## Sc2NS in R-3m
r²SCAN results
volume of the conventional unit cell (hexagonal axes, Z = 3): 171.7 Å³
volume per atom: 14.31 Å³

## MgAg2SiTe4 in I-42m
r²SCAN results
volume of the conventional unit cell (16 atoms): 501.1 Å³

## Sr3In4Al2 in C2/m
MACE-MPA-0 (machine-learned potential) results
volume of the conventional unit cell: 529.6 Å³
number of formula units Z: 2
volume per atom: 29.42 Å³

## hcp Os
PBEsol results
volume of the conventional unit cell: 27.75 Å³
number of atoms in the cell: 2
volume per atom: 13.88 Å³

## elpasolite Cs2NaLaF6
r²SCAN results
volume of the conventional unit cell (Z = 4): 790.8 Å³

## Cd3Mg2S4Se in R3m
MACE-MPA-0 (machine-learned potential) results
volume of the conventional unit cell (hexagonal axes): 772.9 Å³
number of formula units Z: 3
volume per atom: 25.76 Å³

## AlB2-type ZrB2
PET-OMat-S (machine-learned potential) results
volume of the conventional unit cell (Z = 1): 30.89 Å³

## Mg2Mn3O8 in R-3m
r²SCAN results
volume of the conventional unit cell (hexagonal axes, Z = 3): 420.8 Å³

## BeZnTe2 in R3m
LDA results
volume of the conventional unit cell (hexagonal axes, 12 atoms): 288.3 Å³
volume per atom: 24.03 Å³

## TiV2S7 in P21/m
r2SCAN+rVV10 results
volume of the conventional unit cell: 367.8 Å³
number of formula units Z: 2

## Ta3W3Mo2 in Cmm2
r²SCAN results
volume of the conventional unit cell (Z = 2): 264.3 Å³

## In3Ga5P8 in R3m
r²SCAN results
volume of the conventional unit cell (hexagonal axes): 1069 Å³
number of formula units Z: 3
volume per atom: 22.28 Å³

## ordered Hf0.125Zr0.75Ti0.125N in P2/m
SevenNet-l3i5 (machine-learned potential) results
volume of the conventional unit cell: 190.4 Å³
number of atoms in the cell: 16

## cubic CdS in F-43m
rVV10 results
volume of the conventional unit cell (8 atoms): 208.1 Å³

## Ru3GaGe2 in P4/mmm
r²SCAN results
volume of the conventional unit cell (6 atoms): 81.24 Å³
volume per atom: 13.54 Å³

## SnSiC2 in P-4m2
WC results
volume of the conventional unit cell: 51.55 Å³
number of formula units Z: 1

## Ru2PtBe in P4mm
PBEsol results
volume of the conventional unit cell: 49.28 Å³
number of formula units Z: 1
volume per atom: 12.32 Å³

## K2HgTe2 in C2/m
PBEsol results
volume of the conventional unit cell: 423.6 Å³
number of formula units Z: 2

## La2BiCuSe5 in Cmc21
r2SCAN+rVV10 results
volume of the conventional unit cell (Z = 4): 906.1 Å³
volume per atom: 25.17 Å³

## Nb4VCrMn6 in I4/mmm
GAM results
volume of the conventional unit cell: 321.4 Å³
number of atoms in the cell: 24

## SnCd2Se2Te in P-3m1
PBEsol results
volume of the conventional unit cell: 150.9 Å³
number of atoms in the cell: 6
volume per atom: 25.15 Å³

## Ba3Ge2 in P4/mbm
r²SCAN results
volume of the conventional unit cell (10 atoms): 370.4 Å³

## Pb5SSe2Te2 in R3m
PET-OMat-S (machine-learned potential) results
volume of the conventional unit cell (hexagonal axes, 30 atoms): 944.4 Å³
volume per atom: 31.48 Å³

## Sc6NiRu2Ir3 in C2/m
mBEEF results
volume of the conventional unit cell: 391.1 Å³
number of formula units Z: 2
volume per atom: 16.30 Å³